First-principles data

r2SCAN with HSE06 band edges run on orthorhombic LaYO3 in Pnma, O vacancy, site 8d at 0.19 0.57 0.69 (remark: further charges may be stable) finished: emission width at 300 K (hole capture at charge +1) = 0.56 eV
HSE06 run on rhombohedral yttrium oxyfluoride in R-3m, O vacancy (V_{O}) (remark: further charges may be stable) finished: emission width at 300 K (hole capture at charge +1) = 0.79 eV
r2SCAN with HSE06 band edges run on RbYO2 in R-3m, Zr on Y's site (remark: further charges may be stable) finished: emission width at 300 K (hole capture at charge 0) = 0.62 eV
r2SCAN with HSE06 band edges run on LaTa3O9 in C2/m, substitutional N impurity at the O site (N_{O}), site 8j at 0.01 0.24 0.77 (remark: further charges may be stable) finished: emission width at 300 K (electron capture at charge 0) = 0.68 eV
r2SCAN+rVV10 with HSE06 band edges run on Rb2YScTe4 in P2/m, Y vacancy (V_{Y}) (remark: further charges may be stable) finished: emission width at 300 K (electron capture at charge -2) = 0.31 eV
r2SCAN with HSE06 band edges run on dolomite-type MgSn(BO3)2, substitutional F impurity at the O site (F_{O}) finished: emission width at 300 K (hole capture at charge 0) = 0.85 eV
r2SCAN with HSE06 band edges run on MgTe2O5 in Pbcn, O vacancy (V_{O}), site 8d at 0.19 0.21 0.18 (remark: further charges may be stable) finished: emission width at 300 K (electron capture at charge +2) = 0.68 eV
r2SCAN+rVV10 with HSE06 band edges run on GeSeS in P21/c, Se on the Ge site (Se_{Ge}) (remark: further charges may be stable) finished: emission width at 300 K (electron capture at charge +2) = 0.38 eV
r2SCAN with HSE06 band edges run on Hf3O3N2 in Cm, native N interstitial (N_{i}) finished: emission width at 300 K (electron capture at charge 0) = 0.71 eV
r2SCAN+rVV10 with HSE06 band edges run on Ba2AsSe3Br in Pnma, Br on the Se site (Br_{Se}), site 8d at 0.21 0.0 0.42 finished: emission width at 300 K (hole capture at charge -1) = 0.37 eV
r2SCAN+rVV10 with HSE06 band edges run on Ga2TeS2 in I41md, Te on S's site finished: emission width at 300 K (hole capture at charge -2) = 0.39 eV
r2SCAN with HSE06 band edges run on LiAsSe2 in Cc, Se on As's site finished: emission width at 300 K (electron capture at charge 0) = 0.28 eV
DD-RSH-CAM run on gallium arsenide, substitutional C impurity at the Ga site (C_{Ga}) finished: emission width at 300 K (hole capture at charge 0) = 0.25 eV
r2SCAN+rVV10 with HSE06 band edges run on Y2TeSe2 in Immm, substitutional Zr impurity at the Y site (Zr_{Y}) (remark: further charges may be stable) finished: emission width at 300 K (hole capture at charge 0) = 0.30 eV
r2SCAN with HSE06 band edges run on Sr2Hf3O8 in C2/m, Sr vacancy (V_{Sr}) finished: emission width at 300 K (electron capture at charge -1) = 0.74 eV
r2SCAN with HSE06 band edges run on walstromite (BaCa2Si3O9), Ca vacancy (V_{Ca}), site 2i at 0.27 0.22 0.49 (remark: further charges may be stable) finished: emission width at 300 K (electron capture at charge -1) = 0.79 eV
r2SCAN+rVV10 with HSE06 band edges run on Ba3S4I2 in C2/c, substitutional O impurity at the I site (O_{I}) (remark: further charges may be stable) finished: emission width at 300 K (electron capture at charge 0) = 0.41 eV
r2SCAN+rVV10 with HSE06 band edges run on Ga4GeSb2Te in I-42m, substitutional F impurity at the Te site (F_{Te}) finished: emission width at 300 K (hole capture at charge 0) = 0.28 eV
r2SCAN with HSE06 band edges run on BaAs2O6 in C2/c, interstitial O finished: emission width at 300 K (electron capture at charge -1) = 0.80 eV
r2SCAN with HSE06 band edges run on AuAsO4 in C2/c, O vacancy (V_{O}), site 8f at 0.18 0.09 0.78 (remark: further charges may be stable) finished: emission width at 300 K (hole capture at charge -1) = 0.49 eV
r2SCAN with HSE06 band edges run on InAlP2 in I-42d, P on the In site (P_{In}) finished: emission width at 300 K (hole capture at charge 0) = 0.27 eV
r2SCAN with HSE06 band edges run on orthorhombic beryllium silicon nitride, Be on the Si site (Be_{Si}) finished: emission width at 300 K (electron capture at charge -1) = 0.75 eV
r2SCAN with HSE06 band edges run on beta-dicalcium silicate in P21/c, substitutional N impurity at the O site (N_{O}), site 4e at 0.33 0.75 0.31 finished: emission width at 300 K (electron capture at charge 0) = 0.77 eV
r2SCAN with HSE06 band edges run on MgSiAsP in I212121, As vacancy finished: emission width at 300 K (electron capture at charge +1) = 0.30 eV
r2SCAN with HSE06 band edges run on LiGaW2O8 in P2/c, F on O's site, site 4g at 0.37 0.38 0.43 finished: emission width at 300 K (hole capture at charge 0) = 0.66 eV
r2SCAN with HSE06 band edges run on Bi2CuSbO6 in P21/c, substitutional N impurity at the O site (N_{O}), site 4e at 0.36 0.05 0.23 (remark: further charges may be stable) finished: emission width at 300 K (electron capture at charge 0) = 0.44 eV
r2SCAN with HSE06 band edges run on Cu2Al2TeSe3 in C2, substitutional Si impurity at the Al site (Si_{Al}) finished: emission width at 300 K (hole capture at charge 0) = 0.36 eV
r2SCAN with HSE06 band edges run on La2ScAlO6 in P21/c, La vacancy (V_{La}) (remark: further charges may be stable) finished: emission width at 300 K (electron capture at charge -2) = 0.70 eV
r2SCAN with HSE06 band edges run on magnesium silicon phosphide in Pna21, substitutional Li impurity at the Mg site (Li_{Mg}) (remark: further charges may be stable) finished: emission width at 300 K (electron capture at charge 0) = 0.32 eV
r2SCAN with HSE06 band edges run on wolframite-type magnesium tungstate in P2/c, substitutional Li impurity at the Mg site (Li_{Mg}) (remark: further charges may be stable) finished: emission width at 300 K (electron capture at charge 0) = 0.71 eV
r2SCAN with HSE06 band edges run on Ba2MgMoO6 in Fm-3m, interstitial H (H_{i}) (remark: further charges may be stable) finished: emission width at 300 K (hole capture at charge 0) = 0.63 eV
r2SCAN with HSE06 band edges run on SrY2O4 in Pnma, O vacancy, site 4c at 0.49 0.25 0.28 (remark: further charges may be stable) finished: emission width at 300 K (hole capture at charge +1) = 0.62 eV